Formula & Symmetry & Case & Theory & Remark & Surface energy [J/m2] \\
\hline
BaLa3Y2ScHfO12 & P1 & (110) surface & r²SCAN & - & 1.29 \\
Sr$_{21}$Bi$_{8}$Br$_{18}$(311) surface & Fm-3m & - & r²SCAN & may be polar & 0.40 \\